r2SCAN+rVV10 gives Rb₃La₂BiTe₆ (space group C2/m) an average Bader volume of Rb of 30.2 Å^3, an average Bader volume of La of 24.0 Å^3, an average Bader volume of Bi of 27.0 Å^3 and an average Bader volume of Te of 52.0 Å^3.